Computed values

BaS(100)/Ca4P2O(001) heterointerface by r2SCAN+rVV10 with HSE06 band edges -> valence offset (film less substrate) -1.33 eV, conduction offset (film less substrate) -0.298 eV
Y2Pt3AgAl4 (P-4m2) by r2SCAN meta-GGA -> reflectance (450 nm) 52 %, reflectance (550 nm) 60 %, reflectance (633 nm) 64 %, reflectance (650 nm) 65 %
MgGa (R-3m, No. 166) by PBEsol+SOC -> density of states within about 0.2 eV of the Fermi level 0.361 states/eV per atom, mean Fermi velocity 11.78 10⁵ m/s
Sr2NiUO6 (P21/c, No. 14) by r2SCAN+U -> net magnetic moment 0.00 μB per atom
Ag4Zn2Al (Cmmm) by r2SCAN meta-GGA -> mean Bader charge (Ag) -0.35 e, mean Bader charge (Zn) 0.18 e, mean Bader charge (Al) 1.06 e
HfGeTe4 (Cmc21, No. 36) by HSE06 + spin-orbit coupling -> undoped Seebeck coefficient (a, 300 K) -262 μV/K, undoped Seebeck coefficient (a, 600 K) -210 μV/K, undoped Seebeck coefficient (a, 900 K) -122 μV/K, undoped Seebeck coefficient (b, 300 K) -46 μV/K, undoped Seebeck coefficient (b, 600 K) 24 μV/K, undoped Seebeck coefficient (b, 900 K) 41 μV/K
CaCdF4 (I41/amd, No. 141) by r2SCAN+rVV10 -> net magnetic moment 0.00 μB per atom
amorphous Si57Al16Mg16Sr11 oxide by r2SCAN+rVV10 (remark: a learned potential made the glass) -> density 2.79 g/cm³